Computed values

m = 4 monophosphate tungsten bronze W2O8P / r2SCAN+U / magnetic moment per atom: 0.1 μB per atom
IrCuS2(110) surface (P21/m), film thickness 12.2 Å / r2SCAN meta-GGA (remark: doubtful: it includes the strain energy of another functional's geometry) / surface formation energy: 1.0 J/m^2
F-43m ZnTe(110) on F-43m CdS(110) / r2SCAN+rVV10 with dielectric-dependent hybrid r2SCAN band edges (remark: this method missed its lab check) / barrier height for electrons going from CdS to ZnTe: 1.15 eV
body-centered cubic Nb(100) on top of cubic NaF(100) / r2SCAN+rVV10 (remark: this method failed a lab check: work of separation) / work of separation per unit area: 0.928 J/m^2
Ti2HfSiC4 (P3m1) / DFT-LDA / directional harmonic mean hole mass ⟨1/mh*⟩⁻¹: 0.969 m_e / G_VRH: 57.59 GPa / aggregate Young's modulus Y (VRH): 156.2 GPa / stiffness matrix element C11: 285.9 GPa / stiffness matrix element C12: 143.7 GPa
lanthanum copper oxyselenide (LaCuOSe) (P4/nmm) / r2SCAN meta-GGA / crystallographic density Dx: 6.81 g/cm³ / signed distance to the hull of all other phases (positive above): -41 meV atom⁻¹ / cohesive energy Ec: 5.52 eV per atom
Mo3In (Cmmm) / LAK / density of states N(E) averaged over approximately EF ± 0.2 eV: 0.573 states/eV per atom / mean carrier speed at the Fermi energy: 5.111 10⁵ m/s
Zn2Au2Ca3Sb4 (P-3m1) / PET-MAD-S 1.6 (machine-learned potential) / K0: 50 GPa